According to DFT (r2SCAN), Sc<sub>4</sub>CoNi<sub>2</sub>Pd (space group R-3m, #166) has a maximum integrated spin magnetization within an atomic sphere of 1.39 μB.